Calculated properties

As measured, AgSbS2 (miargyrite, C2/c) has a density of 5.29 g/cm³ (calculated from X-ray cell). As measured, AgSbS2 (phase not stated) has a formation enthalpy of -103 kJ/mol (298 K, EMF).
Task: estimate the r2SCAN+rVV10 result for AgSbS2 (P21/m, monoclinic).
Answer: energy above the hull (EAH) 45 meV/atom, crystal binding energy relative to isolated atoms 3.24 eV per atom, ρ 5.42 g/cm3 and SOC-corrected formation energy -0.208 eV per atom

Q: What does r2SCAN meta-GGA give for LaIr2B2N (I4/mmm, tetragonal)?
A: The avg. Bader charge (La) is 1.76 e, the avg. Bader charge (Ir) is -0.68 e, the avg. Bader charge (B) is 0.87 e and the avg. Bader charge (N) is -2.13 e.

Q: What does r2SCAN meta-GGA give for CsB3O5 (100) (P212121, orthorhombic)?
A: The surface energy is 0.26 J m⁻².

Q: What does r2SCAN meta-GGA give for Sc2TiGa9 (P4/mmm)?
A: The ε1 at 633 nm is -0.18 and the dielectric loss factor ε″ at 633 nm wavelength is 37.

Q: What does r2SCAN+rVV10 give for antifluorite Rh2P(111)/rhombohedral Ga7Te10(01-12)?
A: The shortest distance across the interface is 2.44 Å and the interface dipole barrier is -0.34 eV.

Q: What does HSE06 hybrid DFT give for Y(CO3)2 (I-42d, tetragonal)?
A: The largest sphere-integrated O moment magnitude is 0.14 Bohr magnetons.

Task: estimate the r2SCAN meta-GGA result for Rh3SnH (Pm-3m, cubic).
Answer: CIE 1976 lightness 84, CIELAB a* (+ red, − green) -3, colour coordinate b* 4 and C*ab 5

Task: estimate the r2SCAN meta-GGA result for Mo4IrPt3 (Amm2, orthorhombic).
Answer: lattice constant a 2.735 Å, lattice parameter b 8.931 Å, unit-cell parameter c 9.833 Å, ρ 16.06 g/cm3 and mean nearest-neighbour (NN) spacing 2.724 Å

Q: What does r2SCAN+rVV10 give for Al2Te5 (C2/c, monoclinic)?
A: The interlayer sliding barrier is 1.47 meV Å⁻² and the barrier height for layer gliding (at the higher-barrier gap where there are two) is 1.47 meV Å⁻².

Task: estimate the HSE06 hybrid DFT result for the (110) surface of LaB3O6 (C2/c) (ending in O over O and B, from the bulk band edges).
Answer: surface EA 1.13 eV

Q: What does PET-OMat-S (machine-learned potential) give for CsIrS2 (R3m, rhombohedral) (remark: without LO-TO splitting)?
A: The highest Γ-point phonon frequency is 323 1/cm.

Q: What does r2SCAN+rVV10 give for Li7MgCu4Ge3Si (P-42m, tetragonal)?
A: The enthalpy of formation is -0.30 eV per atom.

Q: What does r2SCAN+rVV10 give for C13H14BrNO (P21, monoclinic)?
A: The number of 2p electrons per carbon atom in filled states is 2.8, the occupied C 2p band center relative to the valence band maximum is -5.23 eV, the number of 1s electrons per hydrogen atom in filled states is 0.7, the occupied H 1s band center relative to the valence band maximum is -5.72 eV, the number of 2p electrons per oxygen atom in filled states is 4.6 and the occupied O 2p band center relative to the valence band maximum is -3.68 eV.

Q: What does r2SCAN meta-GGA give for Ir3Sn4 (R-3m, rhombohedral)?
A: The unscreened Drude plasma frequency ħω_p is 5.24 eV, the minimum unscreened ħω_p over polarizations is 2.83 eV, the lowest plasmon energy is 16.50 eV, the localized surface plasmon resonance quality factor −ε1/ε2 at 633 nm is 0.09, the solar absorptivity of the opaque material is 43 % and the luminous transmittance of a 10 nm thick film is 34 %.

Q: What does r2SCAN+rVV10 give for RuCo2CuRh2Al6 (Pmm2)?
A: The near-Fermi-level density of states (DOS, window half-width ≈ 0.4 eV) is 0.359 states/eV per atom.

Task: estimate the r2SCAN meta-GGA result for In5P2As2Sb (R3m, rhombohedral).
Answer: lowest zone-centre optic mode frequency (negative when imaginary) 29.50 1/cm, lattice thermal conductivity at 300 K, averaged over x, y and z 13.52 W m-1 K-1, 300 K lattice thermal conductivity (LTC) transverse to the c axis 15.08 W m-1 K-1 and isotropic average of the lattice thermal conductivity tensor at 300 K in the absence of isotopic disorder 13.56 W m-1 K-1

Task: estimate the linear response in r2SCAN result for BaPdCd2 (Cmcm, orthorhombic).
Answer: electron-phonon coupling constant λ 0.40

Q: What does r2SCAN meta-GGA give for Y2Mg3 (P4/mmm)?
A: The worst-axis ρ0λ is 46.5 ×10⁻¹⁶ Ω m² and the spin polarization of the current is 9 %.

Task: estimate the r2SCAN+U result for the (010) surface of La2NiMnO6 (P21/c) (ending in 2 O over La2NiMnO2).
Answer: displacement of surface oxygen atoms away from the middle of the slab -0.26 Å

Task: estimate the r2SCAN+rVV10 with HSE06 band edges result for P21/m Pt6Si5(001) on F-43m GaN(110) (remark: this method failed a lab check: a barrier's change between two metals on one substrate).
Answer: n-type barrier height 0.52 eV and p-type barrier height 2.49 eV

Task: estimate the r2SCAN meta-GGA result for AgCuHgGeSe4 (Ama2, orthorhombic) (+2.4% uniaxial strain along [100]).
Answer: longest Hg bond length in the first coordination shell 2.723 Å and mean strain normal to the load axis -1.124 %

Task: estimate the r2SCAN meta-GGA result for TiNbMnFe (P4mm, tetragonal).
Answer: maximum sphere-projected spin moment 1.24 Bohr magnetons

Task: estimate the r2SCAN+rVV10 with HSE06 band edges result for the Te self-interstitial (Te_i) in Te (R-3, rhombohedral).
Answer: E(2−/0) - E_VBM 0.58 eV and E_CBM - E(2−/0) 0.31 eV

Task: estimate the optB88-vdW result for Sb3Al2N3P2 (Cm, monoclinic).
Answer: calculated lowest direct band-gap energy E_dir 0.435 eV